First-principles data

* C4H9Cl2N3Pt (C2/c): r2SCAN+rVV10 cohesive energy per atom with spin-orbit coupling (SOC) 4.24 eV per atom
* Ca2MgWO6 (calcium magnesium tungstate) (C2/m): DFT (r2SCAN) cohesive energy per atom with spin-orbit coupling (SOC) 6.04 eV per atom
* Li2Pt(OH)6 (lithium hexahydroxoplatinate(IV)) (P-3): r2SCAN+rVV10 cohesive energy per atom with spin-orbit coupling (SOC) 3.94 eV per atom
* TaP2NCl12 (C2/c): r2SCAN+rVV10 cohesive energy per atom with spin-orbit coupling (SOC) 3.37 eV per atom
* CuTa2(P2O7)3 (P21/c): DFT (r2SCAN) cohesive energy per atom with spin-orbit coupling (SOC) 5.72 eV per atom
* Na2LiTaS4 (P-42m): r2SCAN+rVV10 cohesive energy per atom with spin-orbit coupling (SOC) 4.25 eV per atom
* K2HfCl2F4 (C2/m): DFT (r2SCAN) cohesive energy per atom with spin-orbit coupling (SOC) 4.74 eV per atom
* K3Li2PtF9 (P-3m1): DFT (r2SCAN) cohesive energy per atom with spin-orbit coupling (SOC) 3.90 eV per atom